PBEsol gives VCrFe4 (F-43m) (remark: doubtful) a unit cell volume (Z = 4) of 267.9 Å³.
PET-OMAD-S (machine-learned potential) predicts that BaY3Ru (P63/mmc, #194) has a unit cell volume of 317.1 Å³, a number of formula units Z of 2 and a volume per atom of 31.71 Å³.
PET-OMat-S (machine-learned potential) predicts that ilmenite-type LiNbO3 (R-3) has a unit cell volume (hexagonal axes) of 348.6 Å³ and a number of atoms in the cell of 30.
HSE06 gives CuCd2GaTe4 (I-4, #82) a unit cell volume (Z = 2) of 500.0 Å³.
r²SCAN gives Hf3PtC2 (Cmcm) a unit cell volume of 349.0 Å³, a number of formula units Z of 4 and a volume per atom of 14.54 Å³.
r²SCAN+rVV10 gives In4GaN5 (P42/mnm, #136) a unit cell volume of 607.2 Å³ and a number of formula units Z of 4.
HSE06 predicts that ZnMoPoO6 (P21212) has a unit cell volume of 245.0 Å³ and a number of atoms in the cell of 18.
MACE-MPA-0 (machine-learned potential) gives Ta2RhNi8 (C2/m) a unit cell volume of 272.1 Å³, a number of atoms in the cell of 22 and a volume per atom of 12.37 Å³.
r²SCAN gives Na2YScO4 (I-4m2, #119) a unit cell volume of 197.9 Å³ and a number of formula units Z of 2.
SevenNet-l3i5+D3(BJ) (machine-learned potential) predicts that Cu2In2Se3S (C2, #5) has a unit cell volume of 375.8 Å³, a number of formula units Z of 2 and a volume per atom of 23.48 Å³.
r²SCAN predicts that Sn4Se5S (C2/m, #12) has a unit cell volume of 553.4 Å³ and a number of formula units Z of 2.
r²SCAN gives ScZrPd (I4mm, #107) a unit cell volume (6 atoms) of 119.2 Å³ and a volume per atom of 19.86 Å³.
PBEsol gives ScHf2Rh4Zn (R-3m, #166) a unit cell volume (hexagonal axes, Z = 3) of 377.6 Å³.
AM05 predicts that Nb2Mo2Ge3Si5 (Amm2, #38) has a unit cell volume of 343.7 Å³ and a number of atoms in the cell of 24.
r²SCAN gives Y2IrO6 (P21/c, #14) a unit cell volume (Z = 2) of 234.5 Å³.
BLYP gives NiAs-type NbS (P63/mmc) a unit cell volume (4 atoms) of 66.59 Å³.
r²SCAN+rVV10 gives Sc2SnSe5 (P2/c, #13) a unit cell volume of 800.6 Å³, a number of atoms in the cell of 32 and a volume per atom of 25.02 Å³.
r²SCAN predicts that NaMnSb (P4/nmm, #129) has a unit cell volume (6 atoms) of 147.9 Å³ and a volume per atom of 24.65 Å³.
PET-OMat-S (machine-learned potential) gives GaSb (Cmc21, #36) a unit cell volume (8 atoms) of 240.3 Å³.
MACE-MPA-0 (machine-learned potential) gives U3O8 (P-31m) a unit cell volume of 155.8 Å³ and a number of formula units Z of 1.
MACE-MPA-0 (machine-learned potential) gives FeAu7 (Fm-3m, #225) (remark: not the ground state) a unit cell volume (32 atoms) of 563.1 Å³.
HSE06 predicts that MoZnInF6 (P312, #149) has a unit cell volume of 159.1 Å³, a number of atoms in the cell of 9 and a volume per atom of 17.67 Å³.
r²SCAN gives Y2(SO4)3 (C2/c, #15) a unit cell volume (68 atoms) of 899.0 Å³.
r²SCAN predicts that Ca3Hf2SnN6 (C2/m) has a unit cell volume of 313.6 Å³ and a number of atoms in the cell of 24.
SevenNet-0+D3(BJ) (machine-learned potential) predicts that Zr2N2O (I4/mmm, #139) has a unit cell volume (10 atoms) of 179.9 Å³.
r²SCAN gives SrCa2SnS4 (Pmn21, #31) a unit cell volume of 399.7 Å³, a number of atoms in the cell of 16 and a volume per atom of 24.98 Å³.
r²SCAN predicts that V2MoMnB4 (Pmm2) has a unit cell volume (Z = 1) of 74.00 Å³.
r²SCAN+U predicts that BiFeO3 (Pmc21) has a unit cell volume of 132.9 Å³ and a number of formula units Z of 2.
r²SCAN gives FrCuZrS3 (Cmcm, #63) a unit cell volume of 594.7 Å³, a number of atoms in the cell of 24 and a volume per atom of 24.78 Å³.
r²SCAN predicts that Ta2Sn (Pnma) has a unit cell volume (12 atoms) of 226.4 Å³.
r²SCAN+rVV10 gives Sc3BBi (Pm-3m, #221) a unit cell volume (5 atoms) of 101.2 Å³ and a volume per atom of 20.24 Å³.
r²SCAN+U gives CrNbMoO6 (C2/c) a unit cell volume (Z = 4) of 394.2 Å³ and a volume per atom of 10.95 Å³.